First-principles data

When SrPd8Ga4 (I4/mmm, #139) is calculated with r2SCAN meta-GGA, the mean Sr Bader volume is 16.4 Å3, the mean Pd Bader volume is 17.8 Å3 and the mean Ga Bader volume is 12.7 Å3.
When Ti2FeIn (P4/mmm) is calculated with r2SCAN meta-GGA, the mean Ti Bader volume is 11.8 Å3, the mean Fe Bader volume is 18.0 Å3 and the mean In Bader volume is 24.3 Å3.
We ran r2SCAN+rVV10 on RuHCl5 (C2/c) and found that its mean Ru Bader volume is 12.6 Å3, its mean H Bader volume is 2.5 Å3 and its mean Cl Bader volume is 26.4 Å3.
When Y3Zn2Al7 (R-3m) is calculated with r2SCAN meta-GGA, the mean Y Bader volume is 17.2 Å3, the mean Zn Bader volume is 21.8 Å3 and the mean Al Bader volume is 18.8 Å3.
We ran r2SCAN meta-GGA on Y3Fe2Si4 (C2/m) and found that its mean Y Bader volume is 15.3 Å3, its mean Fe Bader volume is 15.3 Å3 and its mean Si Bader volume is 21.9 Å3.
We ran r2SCAN meta-GGA on Nb6RhAl (Pm-3, #200) and found that its mean Nb Bader volume is 16.8 Å3, its mean Rh Bader volume is 21.3 Å3 and its mean Al Bader volume is 15.2 Å3.
When Np(IO3)4 (P4_2/n, #86) is calculated with r2SCAN+rVV10, the mean Np Bader volume is 15.5 Å3, the mean I Bader volume is 16.5 Å3 and the mean O Bader volume is 14.3 Å3.
When CeNi9Si2 (I4_1/amd, #141) is calculated with r2SCAN meta-GGA, the mean Ce Bader volume is 17.9 Å3, the mean Ni Bader volume is 11.6 Å3 and the mean Si Bader volume is 10.7 Å3.
When BaCoPaO5 (C2/c, #15) is calculated with r2SCAN+U, the mean Ba Bader volume is 25.0 Å3, the mean Co Bader volume is 10.5 Å3, the mean Pa Bader volume is 15.8 Å3 and the mean O Bader volume is 16.3 Å3.
When Li2ZnGeSe4 (Pc) is calculated with r2SCAN meta-GGA, the mean Li Bader volume is 3.9 Å3, the mean Zn Bader volume is 14.9 Å3, the mean Ge Bader volume is 15.7 Å3 and the mean Se Bader volume is 37.3 Å3.
When Ti2WCu (Fm-3m, #225) is calculated with r2SCAN meta-GGA, the mean Ti Bader volume is 10.3 Å3, the mean W Bader volume is 23.5 Å3 and the mean Cu Bader volume is 15.7 Å3.
We ran r2SCAN meta-GGA on CoCuAs (P4/nmm, #129) and found that its mean Co Bader volume is 10.4 Å3, its mean Cu Bader volume is 11.9 Å3 and its mean As Bader volume is 17.0 Å3.
When Er5(BO3)2F9 (C2/c, #15) is calculated with r2SCAN meta-GGA, the mean Er Bader volume is 11.8 Å3, the mean B Bader volume is 1.3 Å3, the mean O Bader volume is 12.0 Å3 and the mean F Bader volume is 12.1 Å3.
When SrNi4In (F-43m, #216) is calculated with r2SCAN meta-GGA, the mean Sr Bader volume is 15.1 Å3, the mean Ni Bader volume is 14.2 Å3 and the mean In Bader volume is 18.7 Å3.
When Cs3Sr2Br2Cl5 (I4/mmm) is calculated with r2SCAN+rVV10, the mean Cs Bader volume is 41.8 Å3, the mean Sr Bader volume is 17.8 Å3, the mean Br Bader volume is 49.5 Å3 and the mean Cl Bader volume is 36.3 Å3.
When C14H10CdN12S2 (C2/c, #15) is calculated with r2SCAN+rVV10, the mean Cd Bader volume is 15.4 Å3, the mean C Bader volume is 9.5 Å3, the mean N Bader volume is 15.4 Å3, the mean H Bader volume is 6.1 Å3 and the mean S Bader volume is 29.9 Å3.
We ran r2SCAN meta-GGA on LaRhIrSb2 (P4/nmm, #129) and found that its mean La Bader volume is 22.3 Å3, its mean Rh Bader volume is 21.0 Å3, its mean Ir Bader volume is 24.0 Å3 and its mean Sb Bader volume is 21.2 Å3.
When Cu8GaAl2 (C2/m) is calculated with r2SCAN meta-GGA, the mean Cu Bader volume is 13.3 Å3, the mean Ga Bader volume is 12.8 Å3 and the mean Al Bader volume is 7.6 Å3.
When Mg5HfAu6 (Immm, #71) is calculated with r2SCAN meta-GGA, the mean Mg Bader volume is 5.8 Å3, the mean Hf Bader volume is 13.2 Å3 and the mean Au Bader volume is 28.9 Å3.
We ran r2SCAN meta-GGA on CuAg3In (P-1, #2) and found that its mean Cu Bader volume is 13.5 Å3, its mean Ag Bader volume is 17.9 Å3 and its mean In Bader volume is 18.0 Å3.
We ran r2SCAN+U+rVV10 on cesium hexachlorotungstate(V) (CsWCl6) (C2/c, #15) and found that its mean Cs Bader volume is 35.5 Å3, its mean W Bader volume is 11.6 Å3 and its mean Cl Bader volume is 29.3 Å3.
When ordered Ba0.5Ca0.5Rh2 (F-43m, #216) is calculated with r2SCAN meta-GGA, the mean Ba Bader volume is 21.6 Å3, the mean Ca Bader volume is 12.9 Å3 and the mean Rh Bader volume is 19.8 Å3.
We ran r2SCAN meta-GGA on NpGa3 (Pm-3m, #221) and found that its mean Np Bader volume is 20.9 Å3 and its mean Ga Bader volume is 18.8 Å3.
We ran r2SCAN meta-GGA on Ca2Rh5Sn4 (Fmmm, #69) and found that its mean Ca Bader volume is 15.2 Å3, its mean Rh Bader volume is 23.3 Å3 and its mean Sn Bader volume is 21.6 Å3.
We ran r2SCAN meta-GGA on Ca3YGa4 (P4/mmm, #123) and found that its mean Ca Bader volume is 14.7 Å3, its mean Y Bader volume is 17.5 Å3 and its mean Ga Bader volume is 32.3 Å3.
We ran r2SCAN meta-GGA on CaPtBi (Pnma, #62) and found that its mean Ca Bader volume is 14.2 Å3, its mean Pt Bader volume is 29.7 Å3 and its mean Bi Bader volume is 28.0 Å3.
We ran r2SCAN meta-GGA on Ba5Ga5Bi (P-6m2) and found that its mean Ba Bader volume is 30.5 Å3, its mean Ga Bader volume is 26.5 Å3 and its mean Bi Bader volume is 60.8 Å3.
We ran r2SCAN meta-GGA on FeAsO (P2_1/c, #14) and found that its mean Fe Bader volume is 10.3 Å3, its mean As Bader volume is 17.9 Å3 and its mean O Bader volume is 11.4 Å3.
We ran r2SCAN+rVV10 on La6SnAs2Se3 (C2/m) and found that its mean La Bader volume is 23.7 Å3, its mean Sn Bader volume is 41.3 Å3, its mean As Bader volume is 35.7 Å3 and its mean Se Bader volume is 34.6 Å3.
When FrCr(SeO4)2 (R-3, #148) is calculated with r2SCAN+U, the mean Fr Bader volume is 42.4 Å3, the mean Cr Bader volume is 7.7 Å3, the mean Se Bader volume is 8.3 Å3 and the mean O Bader volume is 16.0 Å3.
We ran r2SCAN meta-GGA on LaPdAl (Pnma, #62) and found that its mean La Bader volume is 22.6 Å3, its mean Pd Bader volume is 28.3 Å3 and its mean Al Bader volume is 15.0 Å3.
We ran r2SCAN+rVV10 on Cd(O2)Cl2 (C2/m) and found that its mean Cd Bader volume is 15.7 Å3, its mean Cl Bader volume is 28.9 Å3 and its mean O Bader volume is 16.5 Å3.